Computed values

Formula & Space group & Method & Remark & Result \\
\hline
Ag5 Ba2 Y2 Zn3 & P1 & SG4 & doubtful: it relaxed to a cell whose proportions differ from the given one's by over 8% & cell volume V 276.6 Å³; number of atoms in the cell 12 \\
As1 Mn1 Nb1 & P$\bar{6}$2m & DFT (PBEsol) & not the ground state & volume of the unit cell (Z = 3) 126.5 Å³ \\
VWZr2C4 & R-3m & N12 & - & volume of the conventional unit cell (hexagonal axes) 258.2 Å³; number of atoms in the cell 24 \\
I3 K1 Li2 & P$\bar{4}$m2 & r2SCAN+rVV10 & - & unit cell volume (Z = 1) 204.0 Å³ \\